Calculated properties

According to GGA-PBEsol, LuMgNO in No. 123 has a lowest optical phonon at the zone centre (negative if imaginary) of 147.5 cm⁻¹, a mean linear thermal expansion coefficient at 300 K of 11.75 10⁻⁶/K, a thermal expansion coefficient across the c axis at 300 K of 15.78 10⁻⁶/K, a thermal expansion coefficient along the c axis at 300 K of 3.693 10⁻⁶/K, a mean Grüneisen parameter at 300 K of 2.039 and a heat capacity at constant pressure at 300 K of 83.40 J/(mol K).